First-principles data

- orthorhombic ErVO3: r2SCAN meta-GGA unit-cell volume (20 atoms) 219.8 Å³, volume per atom 10.99 Å³
- ScRh2NiB [P4/mmm]: GGA-PBEsol cell volume V (5 atoms) 64.01 Å³
- KSi [P-43n]: r2SCAN meta-GGA unit cell volume 2011 Å³, number of atoms in the cell 64, volume per atom 31.42 Å³
- MnNiPtAl [F-43m]: r2SCAN+rVV10 conventional cell volume 213.2 Å³, number of atoms in the cell 16
- BaCa2F6 [Immm]: GGA-PBE conventional cell volume 289.3 Å³, number of atoms in the cell 18
- ZrSiS [P4/nmm]: vdW-DF2 cell volume 110.8 Å³, number of formula units Z 2
- Ge6TeSeS4 [Cm]: GGA-PBEsol unit cell volume (Z = 2) 506.5 Å³
- Pb3Nb2O8 [C2]: GGA-PBEsol conventional cell volume 408.5 Å³, number of formula units Z 2
- LaTi2Ir3 [P4/mmm]: HSE06 hybrid DFT conventional cell volume (6 atoms) 102.2 Å³
- LaTiSi2O7 [C2]: r2SCAN+U volume of the unit cell 274.1 Å³, number of atoms in the cell 22
- ZnS [P42/mnm]: HSE06 hybrid DFT unit cell volume (Z = 4) 167.9 Å³
- In2B2AsSb3 [P-4m2]: r2SCAN+SOC cell volume V (8 atoms) 195.0 Å³
- SrCaHfBiO6 [F-43m]: GGA-PBE volume of the conventional unit cell (Z = 4) 610.7 Å³, volume per atom 15.27 Å³
- D022 TiAl3 [I4/mmm]: r2SCAN meta-GGA cell volume V (8 atoms) 125.3 Å³, volume per atom 15.66 Å³
- FeCr2S4 [Fd-3m]: GGA-PBEsol volume of the conventional unit cell 913.0 Å³, number of formula units Z 8
- MgZn3S4 [P-43m]: r2SCAN+SOC cell volume V 162.6 Å³, number of atoms in the cell 8